Computed values

MgIn₄Ga (space group C2/m) was studied in r²SCAN, where its cohesive energy equals 2.36 eV per atom, its electronic density of states at the Fermi level N(EF) equals 0.39 per eV per atom, its unrenormalized Sommerfeld coefficient γ0 equals 5.52 mJ/(mol K²) and its ρ equals 6.45 g/cm³.